First-principles data

1. Cu3CTe (No. 47): GGA-PBE cell volume V 78.40 Å³, number of formula units Z 1
2. Y2HfGeO7 (No. 8): PET-MAD-S 1.6 (machine-learned potential) volume of the unit cell 545.9 Å³, number of formula units Z 4, volume per atom 12.41 Å³
3. GeHfO2S (No. 123): GGA-PBEsol cell volume V (Z = 1) 82.72 Å³, volume per atom 16.54 Å³
4. Mg2Hg3Te5 (No. 119): GGA-PBEsol cell volume V 682.2 Å³, number of formula units Z 2
5. Sc3Hf2TaB12 (No. 191): r²SCAN unit cell volume (Z = 1) 175.9 Å³
6. Ca2ScFe3O8 (No. 8): r²SCAN volume of the unit cell (28 atoms) 308.3 Å³, volume per atom 11.01 Å³
7. CdZnTiSe4 (I-4): PET-OMAD-S (machine-learned potential) cell volume 354.1 Å³, number of formula units Z 2
8. RuOCl4 (I4): r2SCAN+rVV10 unit cell volume (12 atoms) 279.1 Å³
9. NaGe3P3 (No. 26): vdW-DF-cx cell volume 313.2 Å³, number of formula units Z 2
10. Pb4GeTe5 (I4/mmm): GGA-PBEsol unit-cell volume 640.1 Å³, number of formula units Z 2, volume per atom 32.01 Å³
11. CuFePb (P4/nmm): GGA-PBEsol conventional cell volume (Z = 2) 97.08 Å³
12. SrPbCuO2F2 (No. 63): SevenNet-0 (machine-learned potential) unit cell volume 425.9 Å³, number of formula units Z 4